Computed values

We ran HSE06+BSE on monoclinic mercury(II) cyanamide (HgCN₂) (P2₁/c) and found that its binding energy of the lowest direct exciton is 0.536 eV and its refractive index at 589 nm with excitons is 2.287.
When tetragonal lead chlorocarbonate (Pb₂(CO₃)Cl₂) (P4/mbm) is calculated with r2SCAN shifted to the HSE06 gap, the onset of direct absorption at 1 per μm is 4.70 eV, the computed onset above band gap is 0.37 eV, the onset of direct absorption at 10 per μm is 4.98 eV, the direct absorption at 589 nm is 0.00 per μm and the efficiency of an ideal solar cell 0.5 μm thick by direct absorption is 0.0 %.
When triclinic Ca₄Al₂(CO₃)(OH)₁₂·5H₂O (P1) is calculated with r2SCAN+rVV10 and r2SCAN, the largest longitudinal e is 0.09 C/m², the largest longitudinal d is 2.4 pC/N, the size of hydrostatic d is 1.8 pC/N, the largest longitudinal g is 46.9 mV m/N, the largest thickness coupling k2 is 0.2 % and the largest shear thickness coupling k2 is 0.7 %.
When monoclinic SrNi₂S₄ (P2₁/m) is calculated with DFT-r2SCAN, the bulk modulus is 60 GPa.
When orthorhombic RhPt₂Ga₂ (Cmmm) is calculated with PBEsol+DMFT, the largest lasting moment of a d shell in the paramagnet is 0.003 μB, the largest instantaneous moment of a d shell is 1.165 μB and the mass enhancement of the quasiparticles is 1.025.
When T2-V₅SiB₂ is calculated with DFT-r2SCAN, the states at the Fermi level is 0.42 per eV per atom.
When tetragonal Pt₅AgGe (P4/mmm) is calculated with DFT-r2SCAN, the reflectance (450 nm) is 57 %, the reflectance (550 nm) is 65 %, the reflectance (633 nm) is 68 % and the reflectance (650 nm) is 68 %.
When the (10-11) surface of HP-Bi2O3 (P31c) is calculated with r2SCAN+rVV10, the surface energy is 0.64 J/m².